DFT results

Task: estimate the r²SCAN result for ThOsSi3 (I4mm).
Answer: density of states at the Fermi energy 0.29 per eV per atom

Q: What does r²SCAN give for CaAuIn2 (Cmcm)?
A: The Δa/a (%) per 1% ΔV/V is 0.22, the percent change in lattice parameter b per 1% change in volume is 0.38 and the per cent change in c-axis length for a unit-cell volume change of 1 per cent is 0.40.

Task: estimate the LAK result for YAl3O6 (R-3).
Answer: enthalpy of formation -3.3 eV per atom

Q: What does PET-OMAD-S (machine-learned potential) give for CuAg2C3N3S3 (Cm) (+3.6% biaxial strain in the (001) plane)?
A: The cell volume per atom is 21 Å³/atom.

Task: estimate the r²SCAN result for Sr5Ga2Al3Sn (P-6m2).
Answer: plasma frequency ωp 2.46 eV, root mean square (RMS) electron velocity on the Fermi surface 4.29 ×10⁵ m/s, λ × ρ0 36.7 ×10⁻¹⁶ Ω m², minimum unscreened plasma frequency 2.20 eV, Drude plasma energy (maximum over directions) 2.57 eV and resistivity × MFP along the best axis 33.3 ×10⁻¹⁶ Ω m²

Task: estimate the r2SCAN+U result for KNpSn2Cl8 (P-1).
Answer: net magnetization 0.3 μB per atom

Q: What does r2SCANh give for CrWO4 (Cmmm)?
A: The calculated smallest direct gap is 1.74 eV, the density is 7.96 g/cc and the energy relative to competing phases is 18 meV/atom.

Task: estimate the HSE result for MnHC2O3 (P21/c).
Answer: calculated band gap 2.9 eV

Q: What does r²SCAN give for Zr4PtCu (Cmmm)?
A: The average Bader volume of Zr is 17.6 Å3, the average Bader volume of Pt is 26.7 Å3 and the average Bader volume of Cu is 18.6 Å3.

Task: estimate the r2SCAN+U result for FrWF6 (C2/c) (remark: without LO-TO splitting).
Answer: highest-frequency Γ mode without LO–TO splitting 682 1/cm

Task: estimate the an estimate of Ce³⁺'s light (r2SCAN+U ΔSCF and a learned potential's force constants) result for calcium thioaluminate (Pnma).
Answer: estimated Stokes shift of the Ce³⁺ emission 0.19 eV and estimated PL linewidth of each Ce(III) doublet component at T = 300 K 173 meV

Task: estimate the r²SCAN result for the ZnO(000-1)–Zr3Ir interface.
Answer: interfacial energy per unit area (γ_int) -5.46 J/m^2

Q: What does r2SCAN with HSE06's shift give for In0.74Si0.18Sn0.08O1.63 glass (remark: a learned potential made the glass)?
A: The RI at 633 nm is 2.001.

Task: estimate the HSE12s result for LiScCuAl (F-43m) (on the lattice of LiScAuAl).
Answer: calculated band gap 0.0 eV

Task: estimate the r²SCAN result for BaAsO3 (P21/c).
Answer: net magnetization 0.0 μB per atom

Q: What does r²SCAN give for the Ge_Pb defect (site 3 of 3) in Pb5Sn3Te8 (Cmmm) (1 in 10) (remark: doubtful: the cells may differ in a second way, such as a distortion that only some of them made, so their differences needn't come from the stated change)?
A: The cell length a is 12.89 Å, the b-axis length is 12.99 Å, the cell parameter along the c axis is 6.445 Å, the average of the 6 shortest interatomic distances from the doping site is 3.129 Å and the ΔV_atom/V_atom is -0.716 %.

Q: What does WC give for the ThAu2In(110) surface (Fm-3m) (12.5 Å film)?
A: The DOS within ~0.2 eV of EF is 0.598 states/eV per atom.

Q: What does HSE give for Mn_Ga-Ga_i in gallium nitride (remark: Mn_Ga–Ga_i(+2) has rearranged away from the named sites)?
A: The Eb ((Mn_Ga-Ga_i)²⁺ formed from Mn_Ga¹⁻ + Ga_i³⁺, energy cost of separating the pair) is 3.66 eV.

Q: What does r2SCAN+rVV10 give for Sr3PbS4 (Pmmm) (on the lattice of Sr3PbSe4)?
A: The calculated lowest direct bandgap is 2.659 eV.

Q: What does r²SCAN give for Zr3Ni2PtZn3 (P-62m) (remark: metallic, and in good metals electrons carry most of the heat)?
A: The Wiedemann–Franz estimate of the electron thermal conductivity in PBEsol at 300 K is 14 W/(m K), the ratio of bulk modulus to shear modulus is 2.92, the longitudinal elastic wave velocity (vl) is 4.91 km/s, the shear-wave speed cs is 2.38 km/s, the average elastic wave velocity vm is 2.68 km/s, the Debye temp. is 315 K and the κL,min is 0.84 W/(m K).

Task: estimate the r²SCAN result for LaFeIn2 (Cmcm).
Answer: maximum sphere-projected spin moment 2.88 μB

Q: What does PBEsol+DMFT give for TaTi2Se6 (C2/m) (on the lattice of TaSn2Se6)?
A: The calculated band gap is 0.0 eV.

Task: estimate the r2SCAN+U result for FeRuO4 (I41md) (at 300 K).
Answer: median mean free path Λ of thermal energy carriers 56 nm, median speed of heat-carrying phonons 3.8 km/s and median heat-carrier lifetime 12 ps

Q: What does r2SCAN+rVV10 give for KLa2AgS4 (Cmcm)?
A: The EFG tensor eigenvalue Vzz for K is 0.64 ×10²¹ V/m², the ηQ(K) is 0.55, the unsigned quadrupole coupling constant (QCC) of K is 0.928 MHz, the highest zero-field quadrupole resonance frequency of the K nuclei is 0.487 MHz, the EFG tensor eigenvalue Vzz for Ag is 2.69 ×10²¹ V/m² and the ηQ(Ag) is 0.96.